CrFe2MnN (P4/mmm, no. 123) was studied in DFT-r2SCAN, where its C_abs/V of a small sphere in water (400–700 nm) equals 14 μm²/μm³ and its C_abs/V of a small sphere in water (700–1350 nm) equals 5.8 μm²/μm³.
Within DFT-r2SCAN, NiP (Cmc21) is found to have a resistivity × MFP, worst axis of 34.8 ×10⁻¹⁶ Ω m².
Within HSE06 + SOC, Bi2Ge3S6 (C2/m, no. 12) is found to have an intrinsic S at T = 300 K (DOS scattering model) of -63 μV/K, an intrinsic S at T = 600 K (DOS scattering model) of -203 μV/K and an intrinsic S at T = 900 K (DOS scattering model) of -182 μV/K.
Within DFT-r2SCAN, GaMg3Y3Zn2 (P-62m, no. 189) is found to have a Fermi-level DOS projected onto Y 4d orbitals (per eV per Y atom) of 1.24, a Fermi-level DOS projected onto Zn 3d orbitals (per eV per Zn atom) of 0.012, a Fermi-level DOS projected onto Ga 4s orbitals (per eV per Ga atom) of 0.006 and a Fermi-level DOS projected onto Ga 4p orbitals (per eV per Ga atom) of 0.39.
Within TASK, Al3Ti2 (I4/mmm, no. 139) is found to have a DOS within ~0.2 eV of E_F of 0.726 states/eV per atom.
Within PBEsol+DMFT, Nb3NiO8 (Cm, no. 8) (in the unit cell of V3NiO8) is found to have a largest long-lived d-shell local moment in the paramagnetic state of 1.822 μ_B and a largest instantaneous d-shell magnetic moment of 1.902 μ_B.
Within r2SCAN+rVV10, K3S3Zr (C2/m, no. 12) is found to have an E_hull of 56 meV/atom, a crystal binding energy relative to isolated atoms of 4.09 eV per atom and a calculated density of 2.40 g/cm3.
Within DFT-HSE06, AuInPd2 (P4/mmm, no. 123) is found to have a theoretical energy band gap of 0.0 eV.
Within MS-PBEl, Co2Ta (Fd-3m, no. 227) is found to have a DOS within ~0.4 eV of E_F of 1.093 states/eV per atom, a spin polarisation near the Fermi level of -0.03 % and a maximum atom-resolved spin moment of 1.255 μ_B.
Within DFT-r2SCAN, Mn2Si (Immm, no. 71) is found to have a number of electrons in occupied 3d states per Mn atom of 5.8, an occupied Mn 3d band center relative to the Fermi level of -2.97 eV, a number of electrons in occupied 3p states per Si atom of 3.2 and an occupied Si 3p band center relative to the Fermi level of -4.45 eV.
Cs2Pb3 (C2/c) was studied in r2SCAN + SOC, where its valence-band spin splitting Δ_v equals 0.00 meV, its α (VB spin splitting) equals 0.00 eV Å, its SOC-induced conduction-band spin splitting equals 0.00 meV and its conduction-band spin-splitting coefficient α equals 0.00 eV Å.
ZrAs2O6F2 (P-3m1) (at 2 GPa) was studied in G0W0+BSE, where its exciton binding energy (lowest direct state) equals 1.105 eV and its real part of the complex refractive index at 589 nm with excitonic effects equals 1.756.
Within DFT-r2SCAN, BLa3N2O3 (Pnma, no. 62) is found to have an electron effective mass along b of 0.50 m_0, an electron effective mass along the a axis of 0.70 m_0 and an electron effective mass along the c axis of 0.90 m_0.
Within DFT-r2SCAN, GeP2Pd8 (C2/m, no. 12) is found to have a C_abs/V of a small sphere in water (400–700 nm) of 18 μm²/μm³ and a C_abs/V of a small sphere in water (700–1350 nm) of 5.8 μm²/μm³.
calcium telluride (100) on Ba3In2O6(001) was studied in r2SCAN+rVV10 with HSE06 band edges, where its band offset VBM(film) − VBM(substrate) equals 2.08 eV and its band offset CBM(film) − CBM(substrate) equals 1.99 eV.
tribarium diantimonide (P-3m1, no. 164) was studied in rev-vdW-DF2, where its min. optical phonon freq. at Γ (imag. as negative) equals 59.26 1/cm.
FeCo5 (Cmmm) was studied in DFT-r2SCAN, where its cell length a equals 3.509 Å, its b equals 10.68 Å, its c-axis lattice parameter equals 3.517 Å, its calculated density equals 8.834 g/cm3 and its average nearest-neighbor distance equals 2.458 Å.
Ag5Ba2S6Y (C2/m, no. 12) was studied in DFT-r2SCAN, where its mean atomic volume equals 23 A^3/atom.
Within DFT-r2SCAN, Ga2Pt3Y (P63/mmc, no. 194) is found to have a real permittivity ε′ at 633 nm of -3.8 and an ε″(633 nm) of 8.7.
Within r2SCAN+U, CuMoO2 (R-3m, no. 166) is found to have a max. atomic moment of 1.78 μ_B, a saturation magnetization of 0.00 T and an energy change from FM to the most stable non-FM ordering of -34 meV per magnetic atom.
Within DFT-r2SCAN, RhScZn2 (Pmmn, no. 59) is found to have a shear modulus G of 35.2 GPa, a Young's modulus E of 96.6 GPa, a ν of 0.37, a calculated density of 7.60 g/cm3, a bulk modulus of 124 GPa and a universal anisotropy index A^U of 0.61.
Electron transport in Al2SeTe3Zn (P1, no. 1) was studied in r2SCAN + SOC, where its max. power factor/τ (Seebeck magnitude ≥ 100 μV/K, T = 300 K) equals 3.5 ×10¹⁰ W/(m K² s) and its max. power factor/τ (Seebeck magnitude ≥ 100 μV/K, T = 600 K) equals 23 ×10¹⁰ W/(m K² s).
Within MACE-MPA-0 (machine-learned potential), Ru2Si (Fm-3m, no. 225) (remark: without LO-TO splitting) is found to have a highest Γ-point phonon frequency of 315 1/cm.
AcCl6Cs2Na (P21/c, no. 14) was studied in r2SCAN+rVV10, where its magnitude of the Na quadrupole coupling constant equals 0.130 MHz, its highest ν_NQR(Na) equals 0.070 MHz, its main component V_zz of the EFG tensor at Ac equals 1.74 ×10²¹ V/m² and its EFG asymmetry parameter η at the Ac site equals 0.83.